[r²SCAN+rVV10] TiAg3Y3Se8 (R-3m): centre of gravity of the occupied Se 4p states with respect to the top of the valence band = -2.61 eV
[HSE06] BaSiP2O8 (C2/m), As_Si (remark: further charges may be stable): (+/-) level relative to the valence band maximum = 3.62 eV, (+/-) level's depth below the conduction band minimum = 3.78 eV, (-/3-) level relative to the valence band maximum = 6.14 eV, (-/3-) level's depth below the conduction band minimum = 1.26 eV